Calculated properties

compound	space group	method	remark	result	expt.
CuScSe$_2$	#10	r²SCAN	-	energy above hull 8 meV/atom; cohesive energy 4.53 eV/atom; density 5.31 g/cm³	CuScSe2 (trigonal, P-3): density = 5.39 g/cm³ (X-ray)
Sm$_2$Te$_4$O$_{11}$	#15	r²SCAN	4f levels left out	energy above hull 0.0 meV/atom; density 6.39 g/cm³; formation energy with spin-orbit coupling -1.968 eV/atom	-
Fr$_2$PdBr$_5$	#123	r2SCAN+rVV10	-	energy above hull 0.0 meV/atom; density 5.22 g/cm³	-
CsRb2Ca2F7	I4/mmm	r²SCAN	-	energy above hull 4 meV/atom; cohesive energy 4.62 eV/atom; density 3.73 g/cm³	-